We ran AMSET in r2SCAN on 3C-carborundum [#216] (temperature: 300, carriers: electrons, doping: 19) and found that its n-type carrier mobility at 300 K computed with AMSET is 2988 cm² V⁻¹ s⁻¹, its AMSET-predicted Seebeck coefficient α at 300 K for 10¹⁹ cm⁻³ electron doping is -249 μV/K and its n-type PF_max at 300 K calculated with AMSET is 32.1 μW/(cm K²). As measured, it has an electron mobility of 1000 cm²/(V s) (3C, low field).